[anisotropic Eliashberg theory in r2SCAN] NdNiSi2 (Cmcm): anisotropic Eliashberg Tc with the r2SCAN functional (incl. SOC correction, if any) = 0.4 K